Calculated properties

At the DFT (r2SCAN) level, Pr2MgIrO6 (#14) (remark: 4f levels left out; 4f moments left out) shows a pressure derivative of the band gap of -7.1 meV/GPa, a calculated bandgap volume deformation potential αV of 1.18 eV, a calculated derivative of the smallest direct gap with respect to ln V of 1.06 eV, a slope of ln(magnetic moment) vs. ln(volume) of 0.09 and a bulk modulus −V(∂P/∂V) of 167 GPa.

According to DFT (r2SCAN), Ca7IrN6 (#72) has a pressure derivative of the band gap of 0.3 meV/GPa, a calculated bandgap volume deformation potential αV of -0.03 eV, a calculated derivative of the smallest direct gap with respect to ln V of -0.17 eV, a slope of ln(magnetic moment) vs. ln(volume) of 0.10 and a bulk modulus −V(∂P/∂V) of 89.1 GPa.

According to DFT (r2SCAN), TlNbB2O6 (Pna21) has a pressure derivative of the band gap of -4.0 meV/GPa, a calculated bandgap volume deformation potential αV of 0.15 eV and a bulk modulus −V(∂P/∂V) of 37.7 GPa.

At the r²SCAN+rVV10 level, C10H16N2O8 (#2) shows a pressure derivative of the band gap of -102 meV/GPa, a calculated bandgap volume deformation potential αV of 1.96 eV, a calculated derivative of the smallest direct gap with respect to ln V of 2.39 eV and a bulk modulus −V(∂P/∂V) of 19.3 GPa.

According to DFT (r2SCAN), SrDy2S4 (#62) (remark: 4f levels left out) has a pressure derivative of the band gap of -50.9 meV/GPa, a calculated bandgap volume deformation potential αV of 3.19 eV, a calculated derivative of the smallest direct gap with respect to ln V of 3.19 eV and a bulk modulus −V(∂P/∂V) of 62.8 GPa.

At the r²SCAN+rVV10 level, K4Au6S5 (#190) shows a pressure derivative of the band gap of -42.9 meV/GPa, a calculated bandgap volume deformation potential αV of 1.16 eV, a calculated derivative of the smallest direct gap with respect to ln V of 1.16 eV and a bulk modulus −V(∂P/∂V) of 27.0 GPa.

According to DFT (r2SCAN), CaZn2P2 (#164) has a pressure derivative of the band gap of -13.7 meV/GPa, a calculated bandgap volume deformation potential αV of 1.01 eV, a calculated derivative of the smallest direct gap with respect to ln V of -2.32 eV and a bulk modulus −V(∂P/∂V) of 74.1 GPa.

According to DFT (r2SCAN), K2PbF4 (#55) has a pressure derivative of the band gap of 3.9 meV/GPa, a calculated bandgap volume deformation potential αV of -0.12 eV, a calculated derivative of the smallest direct gap with respect to ln V of -0.60 eV and a bulk modulus −V(∂P/∂V) of 30.1 GPa.

At the r²SCAN+rVV10 level, YSbSe3 (#11) shows a pressure derivative of the band gap of -41.5 meV/GPa, a calculated bandgap volume deformation potential αV of 1.18 eV, a calculated derivative of the smallest direct gap with respect to ln V of 2.02 eV and a bulk modulus −V(∂P/∂V) of 28.5 GPa.

According to DFT (r2SCAN), Bi4MnS7 (#12) has a pressure derivative of the band gap of -31.5 meV/GPa, a calculated bandgap volume deformation potential αV of 1.15 eV, a slope of ln(magnetic moment) vs. ln(volume) of 0.06 and a bulk modulus −V(∂P/∂V) of 36.6 GPa.

At the r²SCAN+U level, Cs4Co3F10 (#2) shows a pressure derivative of the band gap of -46.9 meV/GPa, a calculated bandgap volume deformation potential αV of 1.77 eV, a calculated derivative of the smallest direct gap with respect to ln V of 1.74 eV, a slope of ln(magnetic moment) vs. ln(volume) of 0.01 and a bulk modulus −V(∂P/∂V) of 37.8 GPa.

At the r²SCAN+rVV10 level, CuInTeS (#9) shows a pressure derivative of the band gap of 52.7 meV/GPa, a calculated bandgap volume deformation potential αV of -3.32 eV, a calculated derivative of the smallest direct gap with respect to ln V of -3.32 eV and a bulk modulus −V(∂P/∂V) of 62.9 GPa.